Simulation summary

a search for hops corrected in HSE06 (with a learned potential, which alone relaxed some or all structures) run on AlAsO₄ (aluminum arsenate) (Pbcn, #60), ion: H, by: interstitial, directions: 3 finished: HSE06-calculated migration energy Em for 3D diffusion of H_i = 1.733 eV